[PBE+D3(BJ)] Zr2SSeTe2 [P3m1]: volume of the conventional unit cell = 155.6 Å³, number of formula units Z = 1